Calculated properties

Calculations on orthorhombic La2CoO4 (No. 64) with G0W0 from HSE06 yield a smallest same-spin direct gap from G0W0 on top of HSE06 of 3.52 eV, an exchange splitting of the conduction band minimum from G0W0 on top of HSE06 of 0.00 eV, a G₀W₀(HSE06) fundamental gap of 3.52 eV and an exchange splitting of the valence band maximum from G0W0 on top of HSE06 of 0.00 eV.